Simulation summary

* rhombohedral ordered CdTe0.8S0.2 (R3m, No. 160): HSE06+D3 calculated E_g (direct) 1.19 eV, theoretical density 5.81 g cm⁻³, energy relative to competing phases 32 meV/atom
* triclinic C4H24Cl2N8NiO8S4 (P-1, No. 2): HSE magnetization M 0.04 μ_B/atom
* 2H-molybdenum(IV) telluride (P6_3/mmc, No. 194): r2SCAN+rVV10 and r2SCAN α_e 0.064, conduction-band polaron binding energy 2.0 meV, electron polaron effective mass 0.53 m_0, hole polaron coupling constant (Froehlich alpha) 0.102, binding energy E_pol of a hole polaron 3.2 meV, polaron mass for holes 1.4 m_0
* monoclinic Nb8Ta3 (C2/m, No. 12): r²SCAN distance between nearest niobium atoms 2.80 Å, Ta–Nb nearest-neighbor distance 2.83 Å
* Ca2PdAs (P21/m): r²SCAN interband ε_2 at 3 eV 9.0, interband ε_2 at 5 eV 5.0
* orthorhombic HfN4Zr2 (Pnma, No. 62): r²SCAN atomic volume 12.5 A^3/atom
* rhombohedral Ac2HfN6P2 (R-3m, No. 166): r²SCAN electron density-of-states effective mass 1.3 m_0, effective density of states at the conduction band edge at room temperature 3.6e+19 cm⁻³, energy of the next conduction band above the lowest one 0.00 eV, hole eff. mass 0.72 m_0, valence-band density-of-states effective mass 0.83 m_0, effective DOS N_v (T = 300 K) 1.9e+19 cm⁻³
* orthorhombic INZn2 (Pnma, No. 62), free holes: r2SCAN + spin-orbit coupling Seebeck coefficient α for a doping density of 1e+18/cm³ at 600 K 742 μV K⁻¹, Seebeck coefficient α for a doping density of 1e+19/cm³ at 600 K 544 μV K⁻¹, Seebeck coefficient α for a doping density of 1e+20/cm³ at 600 K 348 μV K⁻¹, Seebeck coefficient α for a doping density of 1e+21/cm³ at 600 K 167 μV K⁻¹
* monoclinic Ge3Y3Zn (C2/m, No. 12): r²SCAN atomic volume 21.5 A^3/atom
* monoclinic Al2Fe4La3 (C2/m, No. 12): r²SCAN logarithmic volume derivative of the magnetic moment 0.82, modulus of hydrostatic compression 58.9 GPa
* tetragonal Ir2NiSi (I4/mcm, No. 140): r²SCAN site-projected magnetic moment of Ir 0.09 μ_B, site-projected magnetic moment of Ni 0.40 μ_B
* monoclinic MoS6Ta2 (Cm, No. 8): r2SCAN+rVV10 5d-projected electron count per Ta site in the occupied bands 3.8, 4d-projected electron count per Mo site in the occupied bands 5.1, barycentre of the filled part of the Mo 4d band referenced to the Fermi energy -2.98 eV, 3p-projected electron count per S site in the occupied bands 4.4, barycentre of the filled part of the S 3p band referenced to the Fermi energy -3.19 eV
* cubic Mg24Tb5 (I-43m, No. 217): r²SCAN (remark: 4f moments left out) magnetization M 0.00 μ_B/atom
* perovskite NiO3Yb (P2_1/c, No. 14): r2SCAN+U site-projected magnetic moment of Yb 0.93 μ_B
* triclinic Al11NO15 (P1, No. 1): HSE lattice thermal conductivity along the most conductive direction at room temperature from the Boltzmann transport equation with HSE06 29.90 W/mK
* amorphous C43Si36H21 at 2.476 g/cm³: r2SCAN+rVV10 (remark: a learned potential made the glass) phonon heat capacity C_v(100 K) in the harmonic approximation 0.167 J/g·K, phonon heat capacity C_v(150 K) in the harmonic approximation 0.341 J/g·K, phonon heat capacity C_v(200 K) in the harmonic approximation 0.514 J/g·K, phonon heat capacity C_v(250 K) in the harmonic approximation 0.671 J/g·K, phonon heat capacity C_v(300 K) in the harmonic approximation 0.806 J/g·K, phonon heat capacity C_v(400 K) in the harmonic approximation 1.01 J/g·K
* NaGdO2 (R-3m): r²SCAN magnetization M 0.00 μ_B/atom
* triclinic Ag2Ge2RuS5 (P1, No. 1): r2SCAN+rVV10 magnetization M 0.00 μ_B/atom
* ScGaN2 (P4/nmm), on the lattice of ScAlN2: B1WC calculated bandgap energy 1.38 eV
* Co2AlSi2(0001) on a Na2S(111) substrate: r2SCAN+rVV10 (remark: this method failed a lab check: work of separation) interfacial work of separation 0.398 J m-2
* orthorhombic LaPd5Sn2 (Immm, No. 71): r²SCAN mean ε2 over 800–2500 nm (interband only, no Drude term) 39
* BaLuFe4O7 (P21): r2SCAN+U and HSE06 (remark: signs depend on the cell's orientation) d14 coefficient 4.6 pC/N, d16 coefficient -12.8 pC/N, d21 coefficient -5.2 pC/N, d22 coefficient 0.0 pC/N, d23 coefficient 5.1 pC/N, d25 coefficient 12.8 pC/N
* Ag2FeO4 (Fddd): r2SCAN+U ρλ along the worst axis 197 ×10⁻¹⁶ Ω m², current spin polarisation P -99 %
* La2AuSb (P4/mmm): PET-OMat-S (machine-learned potential) c44 20.81 GPa, Hill-averaged Poisson ratio 0.364, polycrystalline longitudinal sound velocity 3.074 km s⁻¹, polycrystalline transverse sound velocity 1.420 km s⁻¹, θ_D from the mean sound velocity 155.0 K